Simulation summary

We ran r2SCAN+rVV10 shifted to the HSE06 gap on monoclinic Rb2SiTe3 (C2/m, no. 12) and found that its static refractive index n(0) is 2.23, its ε∞ is 4.96, its 589 nm refractive index is 2.43, its birefringence in the long-wavelength limit is 0.142, its optical birefringence at 589 nm is 0.208 and its absorption threshold for vertical transitions at α = 1 μm⁻¹ is 2.19 eV. When rhombohedral Tl5BiF8 (R-3m, no. 166) is calculated with r2SCAN shifted to the HSE06 gap, the static refractive index n(0) is 1.79, the ε∞ is 3.20, the 589 nm refractive index is 1.84, the birefringence in the long-wavelength limit is 0.011, the optical birefringence at 589 nm is 0.010 and the V-number is 22. We ran r2SCAN+rVV10 shifted to the HSE06 gap on orthorhombic Rb5PSe4F2 (Amm2, no. 38) and found that its static refractive index n(0) is 1.81, its ε∞ is 3.29, its 589 nm refractive index is 1.88, its birefringence in the long-wavelength limit is 0.017, its optical birefringence at 589 nm is 0.021 and its absorption threshold for vertical transitions at α = 1 μm⁻¹ is 3.10 eV. We ran r2SCAN+rVV10 shifted to the HSE06 gap on C17H11Br2NO2 (P-1) and found that its static refractive index n(0) is 1.94, its ε∞ is 3.78, its 589 nm refractive index is 2.09, its birefringence in the long-wavelength limit is 0.477, its optical birefringence at 589 nm is 0.671 and its absorption threshold for vertical transitions at α = 1 μm⁻¹ is 2.03 eV. We ran r2SCAN+rVV10 shifted to the HSE06 gap on triclinic CsPuSiS4 (P-1, no. 2) and found that its static refractive index n(0) is 2.07, its ε∞ is 4.29, its 589 nm refractive index is 2.14, its birefringence in the long-wavelength limit is 0.089, its optical birefringence at 589 nm is 0.115 and its V-number is 18. We ran r2SCAN shifted to the HSE06 gap on cubic trizinc diphosphide (Ia-3, no. 206) and found that its static refractive index n(0) is 3.32, its ε∞ is 11.0, its 589 nm refractive index is 4.09, its absorption threshold for vertical transitions at α = 1 μm⁻¹ is 2.07 eV, its computed excess of the optical onset over the energy gap is 0.95 eV and its absorption threshold for vertical transitions at α = 10 μm⁻¹ is 2.38 eV. When Zn3P2 (phase not stated) is measured, the refractive index is 3.3 (average over long-wavelength region, measurements span 0.5 to 2.5 um, transmission and reflection). We ran r2SCAN shifted to the HSE06 gap on Fr2RbPbF6 (Fm-3m) and found that its static refractive index n(0) is 1.66, its ε∞ is 2.77, its 589 nm refractive index is 1.53, its absorption threshold for vertical transitions at α = 1 μm⁻¹ is 1.53 eV, its computed excess of the optical onset over the energy gap is 0.10 eV and its absorption threshold for vertical transitions at α = 10 μm⁻¹ is 1.53 eV. We ran r2SCAN shifted to the HSE06 gap with spin–orbit coupling on orthorhombic BiInSn2S5 (Cmc2_1, no. 36) and found that its static refractive index n(0) is 3.39, its ε∞ is 11.5, its 589 nm refractive index is 4.22, its birefringence in the long-wavelength limit is 0.310, its optical birefringence at 589 nm is 0.563 and its absorption threshold for vertical transitions at α = 1 μm⁻¹ is 1.36 eV. When triclinic Rb2RhNp3O12 (P-1, no. 2) is calculated with r2SCAN shifted to the HSE06 gap, the static refractive index n(0) is 2.27, the ε∞ is 5.15, the 589 nm refractive index is 2.22, the birefringence in the long-wavelength limit is 0.281, the optical birefringence at 589 nm is 0.057 and the absorption threshold for vertical transitions at α = 1 μm⁻¹ is 1.53 eV. When orthorhombic BaNiC2 (Amm2, no. 38) is calculated with r2SCAN shifted to the HSE06 gap, the static refractive index n(0) is 3.24, the ε∞ is 10.5, the 589 nm refractive index is 4.10, the birefringence in the long-wavelength limit is 0.633, the optical birefringence at 589 nm is 1.263 and the absorption threshold for vertical transitions at α = 1 μm⁻¹ is 1.22 eV. When rhombohedral SrLaAsS (R3m, no. 160) is calculated with r2SCAN+rVV10 shifted to the HSE06 gap, the static refractive index n(0) is 2.76, the ε∞ is 7.63, the 589 nm refractive index is 3.21, the birefringence in the long-wavelength limit is 0.114, the optical birefringence at 589 nm is 0.067 and the absorption threshold for vertical transitions at α = 1 μm⁻¹ is 1.59 eV. We ran r2SCAN+rVV10 shifted to the HSE06 gap on rhombohedral Cs3MnZr7Cl20 (R-3c, no. 167) and found that its static refractive index n(0) is 2.12, its ε∞ is 4.51, its 589 nm refractive index is 2.27, its birefringence in the long-wavelength limit is 0.015, its optical birefringence at 589 nm is 0.016 and its absorption threshold for vertical transitions at α = 1 μm⁻¹ is 2.63 eV. We ran r2SCAN+U shifted to the HSE06 gap on triclinic Ti9O17 (P-1, no. 2) and found that its static refractive index n(0) is 2.59, its ε∞ is 6.70, its 589 nm refractive index is 2.13, its birefringence in the long-wavelength limit is 0.463, its optical birefringence at 589 nm is 0.595 and its absorption threshold for vertical transitions at α = 1 μm⁻¹ is 1.32 eV. We ran r2SCAN+rVV10 shifted to the HSE06 gap on trigonal Gd2SiI2 (P-3m1, no. 164) and found that its static refractive index n(0) is 3.63, its ε∞ is 13.2, its 589 nm refractive index is 2.38, its birefringence in the long-wavelength limit is 1.130, its optical birefringence at 589 nm is 1.619 and its absorption threshold for vertical transitions at α = 1 μm⁻¹ is 0.68 eV. When monoclinic Cs2SrCeSe4 (P2/m, no. 10) is calculated with r2SCAN+rVV10 shifted to the HSE06 gap, the static refractive index n(0) is 2.25, the ε∞ is 5.08, the 589 nm refractive index is 2.61, the birefringence in the long-wavelength limit is 0.172, the optical birefringence at 589 nm is 0.399 and the absorption threshold for vertical transitions at α = 1 μm⁻¹ is 2.12 eV. We ran r2SCAN+rVV10 shifted to the HSE06 gap on CsGdSe4 (P4/nbm) and found that its static refractive index n(0) is 2.58, its ε∞ is 6.63, its 589 nm refractive index is 2.89, its birefringence in the long-wavelength limit is 0.486, its optical birefringence at 589 nm is 0.718 and its absorption threshold for vertical transitions at α = 1 μm⁻¹ is 2.26 eV. When monoclinic KNa2InCl4 (P2/m, no. 10) is calculated with r2SCAN+rVV10 shifted to the HSE06 gap, the static refractive index n(0) is 1.79, the ε∞ is 3.21, the 589 nm refractive index is 1.85, the birefringence in the long-wavelength limit is 0.015, the optical birefringence at 589 nm is 0.010 and the V-number is 19. We ran r2SCAN shifted to the HSE06 gap on monoclinic RaTeO3 (P2_1/m, no. 11) and found that its static refractive index n(0) is 1.91, its ε∞ is 3.65, its 589 nm refractive index is 1.96, its birefringence in the long-wavelength limit is 0.125, its optical birefringence at 589 nm is 0.143 and its V-number is 27. We ran r2SCAN shifted to the HSE06 gap on trigonal PbScPuO6 (P-31c, no. 163) and found that its static refractive index n(0) is 2.37, its ε∞ is 5.61, its 589 nm refractive index is 2.63, its birefringence in the long-wavelength limit is 0.108, its optical birefringence at 589 nm is 0.026 and its absorption threshold for vertical transitions at α = 1 μm⁻¹ is 2.39 eV. When In2NpO6 (P42/mnm) is calculated with r2SCAN shifted to the HSE06 gap, the static refractive index n(0) is 2.12, the ε∞ is 4.48, the 589 nm refractive index is 2.18, the birefringence in the long-wavelength limit is 0.096, the optical birefringence at 589 nm is 0.101 and the V-number is 22. When monoclinic TiAsO4 (Cm, no. 8) is calculated with r2SCAN+U shifted to the HSE06 gap, the static refractive index n(0) is 2.08, the ε∞ is 4.31, the 589 nm refractive index is 2.15, the birefringence in the long-wavelength limit is 0.238, the optical birefringence at 589 nm is 0.278 and the V-number is 19. When monoclinic Cs2CePr2Se6 (C2/m, no. 12) is calculated with r2SCAN+rVV10 shifted to the HSE06 gap, the static refractive index n(0) is 2.28, the ε∞ is 5.18, the 589 nm refractive index is 2.57, the birefringence in the long-wavelength limit is 0.211, the optical birefringence at 589 nm is 0.427 and the absorption threshold for vertical transitions at α = 1 μm⁻¹ is 2.29 eV. When monoclinic Ac2Mn2S5 (C2/m, no. 12) is calculated with r2SCAN shifted to the HSE06 gap, the static refractive index n(0) is 2.50, the ε∞ is 6.26, the 589 nm refractive index is 2.69, the birefringence in the long-wavelength limit is 0.088, the optical birefringence at 589 nm is 0.151 and the absorption threshold for vertical transitions at α = 1 μm⁻¹ is 2.46 eV. When cubic Cr3B7O13F (F-43c, no. 219) is calculated with r2SCAN+U shifted to the HSE06 gap, the static refractive index n(0) is 1.67, the ε∞ is 2.80, the 589 nm refractive index is 1.69, the V-number is 74, the absorption threshold for vertical transitions at α = 1 μm⁻¹ is 4.84 eV and the computed excess of the optical onset over the energy gap is 0.01 eV.